DFT results

At the LDA level, AlIn$_3$N$_3$Sb (Cm, No. 8) shows a volume of the unit cell (Z = 2) of 275.3 Å³ and a volume per atom of 17.20 Å³.
According to PBEsol, In2Al2PBi3 (Pmm2) has a cell volume V of 250.3 Å³, a number of atoms in the cell of 8 and a volume per atom of 31.29 Å³.
According to r2SCAN, BaCLa (P4/nmm, No. 129) has a unit cell volume (Z = 2) of 189.8 Å³.
According to PBEsol, CuNaS (P4/nmm, No. 129) has a cell volume V (6 atoms) of 98.31 Å³ and a volume per atom of 16.39 Å³.
At the r2SCAN level, GaAlN2 (Cm) shows a cell volume (24 atoms) of 261.3 Å³ and a volume per atom of 10.89 Å³.
At the r2SCAN level, FeTaO4 (P21/c) (remark: not the ground state) shows a unit cell volume (Z = 2) of 134.5 Å³.
At the PBE+U level, Bi$_2$CoFeO$_6$ (I4mm, No. 107) shows a unit cell volume of 275.8 Å³ and a number of formula units Z of 2.
According to r2SCAN, CaNaP$_2$Pt$_2$ (Pmc2$_1$, No. 26) has a cell volume (Z = 2) of 235.2 Å³ and a volume per atom of 19.60 Å³.
According to PET-MAD-S 1.6 (machine-learned potential), AsB$_5$P$_2$Sb$_2$ (R3m, No. 160) has a unit cell volume (hexagonal axes, Z = 3) of 436.5 Å³ and a volume per atom of 14.55 Å³.
According to PBEsol, Al7P2As5 (R3m) has a volume of the conventional unit cell (hexagonal axes) of 929.6 Å³, a number of atoms in the cell of 42 and a volume per atom of 22.13 Å³.
According to PBEsol, Hg$_4$Mg$_3$S$_5$Se$_2$ (R3m, No. 160) has a unit cell volume (hexagonal axes) of 1056 Å³ and a number of formula units Z of 3.
At the r2SCAN+rVV10 level, P$_3$SeTe$_4$Y$_8$ (R$\bar{3}$m, No. 166) shows a unit cell volume (hexagonal axes) of 1241 Å³, a number of formula units Z of 3 and a volume per atom of 25.85 Å³.
At the r2SCAN level, O'3-sodium manganese(III) oxide shows a cell volume (Z = 2) of 85.84 Å³.
According to PET-OMat-S (machine-learned potential), Fe$_5$Ge$_3$ (Im$\bar{3}$m, No. 229) has a cell volume V of 186.2 Å³ and a number of formula units Z of 2.
According to PET-MAD-S 1.6+D3(BJ) (machine-learned potential), Sn2SSe3 (P3m1) has a unit cell volume (6 atoms) of 151.4 Å³.
At the r2SCAN+U level, BaF$_5$Pu (P4/mmm, No. 123) shows a volume of the unit cell (7 atoms) of 106.0 Å³ and a volume per atom of 15.14 Å³.
According to r2SCAN, ordered Na$_{0.5}$Li$_{0.5}$CuCl$_2$ (I$\bar{4}$2m, No. 121) has a unit-cell volume (16 atoms) of 343.8 Å³.
According to r2SCAN, AuPt$_3$ (Cmmm, No. 65) has a volume of the conventional unit cell of 126.6 Å³ and a number of formula units Z of 2.
At the r2SCAN level, MgMn$_5$Se$_6$ (P$\bar{6}$2m, No. 189) shows a volume of the unit cell of 292.7 Å³ and a number of atoms in the cell of 12.
According to r2SCAN, Ge$_4$Nb$_3$Y$_2$ (P2$_1$/c, No. 14) has a cell volume V of 339.5 Å³ and a number of formula units Z of 2.
At the PBEsol level, Mn$_2$ScSi$_2$ (I4/mmm, No. 139) (remark: doubtful: it relaxed to a cell whose proportions differ from the given one's by over 8%) shows a unit cell volume of 141.1 Å³ and a number of formula units Z of 2.
At the r2SCAN level, Al$_3$As$_2$CuTe$_2$ (P$\bar{4}$m2, No. 115) shows a conventional cell volume (Z = 1) of 200.3 Å³.
At the r2SCAN level, BaO$_2$Y$_2$ (I4/mmm, No. 139) shows a cell volume V of 292.0 Å³ and a number of atoms in the cell of 10.
According to vdW-DF3-opt2, Bi4Te3S3 (R3m) has a cell volume V (hexagonal axes) of 900.9 Å³ and a number of atoms in the cell of 30.